Calculated properties

We ran r2SCAN+DMFT at 600 K on AlRu2O6 (P42/mnm) (double counting: following, bands: r2scan, kelvin: 600) and found that its spectral weight on magnetic ions normalised to the total at the poorer edge of the DMFT energy gap, assigned 0 if there is no gap or a broad band sets it is 0.00 %.

We ran r2SCAN+DMFT at 600 K with a fixed double counting on CoMnB (No. 69) and found that its spectral weight on magnetic ions normalised to the total at the poorer edge of the DMFT energy gap, assigned 0 if there is no gap or a broad band sets it is 0.00 %.

When Al$_{2}$NiFe (No. 225) (double counting: fixed, kelvin: 600) is calculated with PBEsol+DMFT at 600 K with a fixed double counting, the spectral weight on magnetic ions normalised to the total at the poorer edge of the DMFT energy gap, assigned 0 if there is no gap or a broad band sets it is 0.00 %.

We ran r2SCAN+DMFT at 600 K with a fixed double counting on C15 Ni$_{2}$Ca (No. 227) and found that its spectral weight on magnetic ions normalised to the total at the poorer edge of the DMFT energy gap, assigned 0 if there is no gap or a broad band sets it is 0.00 %.